Calculated properties

(130) LiBaYO$_3$ surface (space group Cmcm)
functional: band alignment in G0W0 (on r²SCAN's bands)
E$_{vac}$ − E$_{VBM}$ (G0W0, lowest-energy surface): 5.35 eV
depth of the G0W0 conduction band minimum below the vacuum level at the most stable surface: 0.08 eV

La$_5$Pd (space group Cmmm)
functional: DFT-r2SCAN
density of states at the Fermi level: 1.23 per eV per atom

SiH$_4$ (space group I-43m), pressurized to 1 GPa
functional: DFT (LDA)
hole effective mass (harmonic mean over directions): 0.795 m_e

La$_4$Te$_3$ (space group I-43d)
functional: r²SCAN+rVV10
remark: metallic, and in good metals electrons carry most of the heat
Pugh's ratio B/G: 1.85
longitudinal sound velocity: 3.92 km/s
transverse speed of sound: 2.20 km/s
average sound velocity: 2.45 km/s
Debye temperature: 231 K
glass limit of κ$_{lat}$: 0.46 W m-1 K-1